Computed values

We ran DFT-r2SCAN on AlNb4C3 (P6_3/mmc) (300 K) and found that its median group velocity of heat-carrying phonons along the direction of lowest thermal conductivity is 1.6 km/s and its median phonon lifetime (heat-carrying modes, minimum-κ direction) is 31 ps.
When AlGa2AsTe3 (Cm) (600 K) is calculated with r2SCAN+rVV10, the median velocity of phonons carrying heat along the best-conducting direction is 1.4 km/s and the median τ of heat-carrying phonons along the κ_max direction is 8.8 ps.